Computed values

When the junction between InP0.625As0.375 and Mg0.6875Zn0.3125Se on a (110) InP substrate is calculated with HSE06 with spin–orbit coupling, the valence band step from Mg0.6875Zn0.3125Se to InP0.625As0.375 is 1.32 eV, the calculated Eg(InAs0.375P0.625) is 0.977 eV and the calculated Eg(Zn0.3125Mg0.6875Se) is 2.97 eV.